Computed values

## thortveitite-type In2Ge2O7(20-1) surface [C2/m]
DFT (r2SCAN) results
surface energy: 1.11 J/m2

## tetragonal V7Ga(114) surface [I4/mmm]
DFT (r2SCAN) results
surface energy: 2.51 J/m2

## chalcopyrite LiInSe2 [I-42d], (102) surface
DFT (r2SCAN) results
surface energy: 0.49 J/m2

## rhombohedral Ta6Ni7Sn7(2-1-13) surface [R3], spin-paired calculation
DFT (r2SCAN) results
surface energy: 2.00 J/m2

## orthorhombic Sc5Ge2Te2(110) surface [Cmce], outermost layer a half-occupied layer of Sc, subsurface Sc and Ge
DFT (r2SCAN) results
surface energy: 1.04 J/m2

## orthorhombic Ti3SnO8(011) surface [Immm]
r²SCAN+rVV10 results
surface energy: 1.27 J/m2

## PbHfO3 [Pbam], (100) surface
DFT (r2SCAN) results
surface energy: 1.07 J/m2

## monoclinic HgZn2Te3(010) surface [Cc]
DFT (r2SCAN) results
surface energy: 0.23 J/m2